With r²SCAN, we obtain for YScNiSi2 (C2/m, monoclinic) a cell volume V (20 atoms) of 350.8 Å³ and a volume per atom of 17.54 Å³.

With r²SCAN, we obtain for Cu2BeSiTe4 (I-4, tetragonal) a cell volume (16 atoms) of 400.3 Å³.

With GGA-PBEsol, we obtain for N-phase sodium metaniobate a unit cell volume (hexagonal axes, Z = 6) of 364.3 Å³ and a volume per atom of 12.14 Å³.

Calculations on MoOsC (P63mc, hexagonal) with r²SCAN yield a unit cell volume of 70.14 Å³ and a number of formula units Z of 2.

With GFN1-xTB (tight binding), we obtain for In4P3As (Amm2) a conventional cell volume of 430.7 Å³, a number of atoms in the cell of 16 and a volume per atom of 26.92 Å³.

Calculations on FeGe3S8F48 (C2/m) with r2SCAN+rVV10 yield a volume of the unit cell of 1663 Å³ and a number of formula units Z of 2.

With r²SCAN, we obtain for CuAl3 (Pmmn, orthorhombic) a volume of the conventional unit cell (8 atoms) of 116.8 Å³.

With GGA-PBEsol, we obtain for V2PtNiSi2 (R3m, rhombohedral) a unit cell volume (hexagonal axes, Z = 3) of 263.0 Å³ and a volume per atom of 14.61 Å³.

Calculations on La4PTe2Se (P2/m, monoclinic) with HSE06 yield a volume of the unit cell (Z = 1) of 245.5 Å³.

With r2SCAN+rVV10, we obtain for chalcopyrite zinc silicon diarsenide a volume of the conventional unit cell of 339.8 Å³, a number of atoms in the cell of 16 and a volume per atom of 21.24 Å³.

Calculations on TiNbCu3Al3 (P4mm, tetragonal) with AM05 yield a unit cell volume (Z = 1) of 115.0 Å³.

With r²SCAN, we obtain for Hf4Co4SnSb3 (P-43m, cubic) a unit cell volume (Z = 1) of 220.7 Å³.

With PET-OMat-S (machine-learned potential), we obtain for Ga4PAsSb2 (Cm) a cell volume V (16 atoms) of 415.1 Å³.

With GGA-PBEsol, we obtain for Mg6BeSe3Te4 (R3m, rhombohedral) a unit cell volume (hexagonal axes, Z = 3) of 1198 Å³.

Calculations on Ge3SnSe2Te2 (P4/mmm, tetragonal) with PET-OMAD-S (machine-learned potential) yield a volume of the unit cell (8 atoms) of 201.3 Å³.

Calculations on CdHg2ZnTe4 (Pmm2, orthorhombic) with rev-vdW-DF2 yield a conventional cell volume of 277.4 Å³ and a number of formula units Z of 1.

With PET-MAD-S 1.6 (machine-learned potential), we obtain for SiGeSeS3 (P1, triclinic) a volume of the conventional unit cell (6 atoms) of 145.8 Å³.

With r2SCAN+U, we obtain for AgCrVO3F3 (P212121, orthorhombic) a volume of the conventional unit cell of 451.4 Å³ and a number of atoms in the cell of 36.

With GGA-PBEsol, we obtain for B2 AuMg a cell volume of 34.54 Å³, a number of atoms in the cell of 2 and a volume per atom of 17.27 Å³.

Calculations on wurtzite gallium(III) antimonide (P63mc, hexagonal) with GGA-PBEsol yield a unit cell volume of 114.1 Å³ and a number of atoms in the cell of 4.

With WC, we obtain for Ti2TaAl (P4/mmm, tetragonal) a volume of the conventional unit cell of 66.77 Å³ and a number of atoms in the cell of 4.

With r²SCAN, we obtain for TiPtGa (P63/mmc, hexagonal) a unit-cell volume (Z = 2) of 91.74 Å³.

Calculations on (P4S4)(NH3)2 (P1, triclinic) with r2SCAN+rVV10 yield a unit cell volume (Z = 1) of 261.1 Å³.

Calculations on Pb2HfSnO6 (I4mm, tetragonal) with r²SCAN yield a volume of the unit cell (Z = 2) of 278.6 Å³ and a volume per atom of 13.93 Å³.

Calculations on CdHgTe2 (P-4m2) with optB88-vdW yield a conventional cell volume of 148.2 Å³, a number of atoms in the cell of 4 and a volume per atom of 37.04 Å³.

With r²SCAN, we obtain for Fe5Al8 (I4/m, tetragonal) a cell volume V (Z = 2) of 345.0 Å³.

With r²SCAN, we obtain for ScMo3C3 (Pm-3m, cubic) a unit cell volume (7 atoms) of 81.55 Å³ and a volume per atom of 11.65 Å³.

With r2SCAN+rVV10, we obtain for Cs2RbBiTe3 (P213) a unit cell volume of 1328 Å³ and a number of formula units Z of 4.

Calculations on CoAu3 (P4/mmm, tetragonal) with r²SCAN (remark: not the ground state) yield a unit cell volume of 64.63 Å³ and a number of atoms in the cell of 4.

Calculations on BeCdHgTe3 (P3m1, trigonal) with GGA-PBEsol yield a volume of the unit cell (6 atoms) of 180.7 Å³ and a volume per atom of 30.12 Å³.

With LDA, we obtain for HfAgPtZn (I-4m2, tetragonal) a conventional cell volume of 127.8 Å³ and a number of formula units Z of 2.

Calculations on Ca2ZrGeO6 (Amm2, orthorhombic) with GGA-PBEsol yield a unit cell volume (20 atoms) of 255.2 Å³.